DFT results

Sr2PCl (#141) | evGW0 from PBE | lowest direct quasiparticle bandgap at the evGW₀ level: 2.63 eV